With r²SCAN, we obtain for Na2NiIO6 (No. 12) a modulus of the Ni atomic spin moment with SO coupling of 1.86 μ_B, a modulus of the O atomic spin moment with SO coupling of 0.17 μ_B and a total spin magnetic moment with spin-orbit coupling of 2.99 μB per formula unit.
With r2SCAN+U, we obtain for TlWF6 (P-1) a modulus of the W atomic spin moment with SO coupling of 0.43 μ_B and a total spin magnetic moment with spin-orbit coupling of 0.96 μB per formula unit.
With r2SCAN+rVV10, we obtain for Li2AgPbCl6 (No. 15) a modulus of the Ag atomic spin moment with SO coupling of 0.36 μ_B.
With r2SCAN+rVV10, we obtain for CuZrTe2 (No. 11) a modulus of the Zr atomic spin moment with SO coupling of 0.24 μ_B.
Calculations on TlUBr6 (No. 9) with r2SCAN+rVV10 yield a modulus of the U atomic spin moment with SO coupling of 1.09 μ_B.
Calculations on Tl3Ce2BiS6 (C2/m) with r2SCAN+rVV10 yield a modulus of the Ce atomic spin moment with SO coupling of 0.97 μ_B.
Calculations on TlInNpCl6 (No. 102) with r2SCAN+rVV10 yield a modulus of the Np atomic spin moment with SO coupling of 2.73 μ_B.
With r²SCAN, we obtain for ThFePN (No. 129) a modulus of the Fe atomic spin moment with SO coupling of 2.60 μ_B.
Calculations on KPb2IrO6 (No. 58) with r²SCAN yield a modulus of the Ir atomic spin moment with SO coupling of 0.53 μ_B.
With r²SCAN, we obtain for CrAu7 (No. 225) a modulus of the Cr atomic spin moment with SO coupling of 3.84 μ_B and a total spin magnetic moment with spin-orbit coupling of 4.04 μB per formula unit.
Calculations on FrUSe3 (No. 221) with r2SCAN+rVV10 yield a modulus of the U atomic spin moment with SO coupling of 1.22 μ_B.
Calculations on Zr5VSb2 (No. 140) with r²SCAN yield a modulus of the V atomic spin moment with SO coupling of 0.98 μ_B.
Calculations on Na4LaNp3Se8 (No. 166) with r2SCAN+rVV10 yield a modulus of the Np atomic spin moment with SO coupling of 3.59 μ_B and a total spin magnetic moment with spin-orbit coupling of 11.61 μB per formula unit.
Calculations on GdOs2B2 (No. 70) with r²SCAN yield a modulus of the Gd atomic spin moment with SO coupling of 6.97 μ_B and a total spin magnetic moment with spin-orbit coupling of 6.95 μB per formula unit.
With r2SCAN+U, we obtain for PaRuV2O8 (No. 65) a modulus of the Ru atomic spin moment with SO coupling of 0.61 μ_B and a modulus of the V atomic spin moment with SO coupling of 0.82 μ_B.
With r2SCAN+U, we obtain for Tl2UI2Br4 (No. 12) a modulus of the U atomic spin moment with SO coupling of 1.83 μ_B and a total spin magnetic moment with spin-orbit coupling of 1.91 μB per formula unit.